{"compound": "tetragonal HfPd₂Cu", "space_group": "P4/mmm", "method": "DFT-PBEsol", "cell volume V (Z = 1) [Å³]": 61.14, "volume per atom [Å³]": 15.28}
{"compound": "Ba3Al3N5", "space_group": "P-1", "method": "DFT (r2SCAN)", "cell volume V [Å³]": 356.6, "number of atoms in the cell": 22}
{"compound": "monoclinic Tl₃Pr₂TmTe₆", "space_group": "C2/m", "method": "r2SCAN+rVV10", "cell volume V (24 atoms) [Å³]": 847.9}
{"compound": "Ru2Cu5Al5", "space_group": "R3", "method": "DFT-PBE", "cell volume V (hexagonal axes) [Å³]": 489.7, "number of formula units Z": 3}
{"compound": "tetragonal MnFe₂P", "space_group": "I4̄", "method": "DFT (r2SCAN)", "cell volume V [Å³]": 377.0, "number of formula units Z": 8}
{"compound": "Sn5S2SeTe2", "space_group": "C2/m", "method": "DFT (r2SCAN)", "cell volume V (20 atoms) [Å³]": 561.2}
{"compound": "orthorhombic BaMgAuGa₂", "space_group": "Imm2", "method": "DFT-PBEsol", "cell volume V (Z = 2) [Å³]": 230.1}
{"compound": "tetragonal Y₃FeZn₂", "space_group": "P4/mmm", "method": "DFT-PBEsol", "cell volume V [Å³]": 124.0, "number of formula units Z": 1}
{"compound": "orthorhombic Dy(CN₂)F", "space_group": "Cmcm", "method": "DFT (r2SCAN)", "cell volume V (20 atoms) [Å³]": 233.6}
{"compound": "Janus SnSSe", "space_group": "P3m1", "method": "PBE+D3(BJ)", "cell volume V [Å³]": 71.77, "number of formula units Z": 1}
{"compound": "MgTaRh2", "space_group": "Fm-3m", "method": "r2SCAN-L", "cell volume V [Å³]": 246.9, "number of atoms in the cell": 16}
{"compound": "orthorhombic AcRh", "space_group": "Cmcm", "method": "DFT (r2SCAN)", "cell volume V [Å³]": 207.8, "number of formula units Z": 4, "volume per atom [Å³]": 25.97}
{"compound": "Mg2Sc2Cu", "space_group": "I4/mmm", "method": "DFT (r2SCAN)", "cell volume V [Å³]": 207.0, "number of atoms in the cell": 10, "volume per atom [Å³]": 20.70}
{"compound": "orthorhombic vanadium monoboride", "space_group": "Pnma", "method": "hybrid DFT (HSE06)", "cell volume V (Z = 4) [Å³]": 70.67}
{"compound": "monoclinic C₁₈H₁₅ClO₄", "space_group": "P2₁", "method": "r2SCAN+rVV10", "cell volume V (76 atoms) [Å³]": 774.4, "volume per atom [Å³]": 10.19}
{"compound": "orthorhombic SrCdCu₄O₆", "space_group": "Pmm2", "method": "DFT (r2SCAN)", "cell volume V (12 atoms) [Å³]": 150.4, "volume per atom [Å³]": 12.53}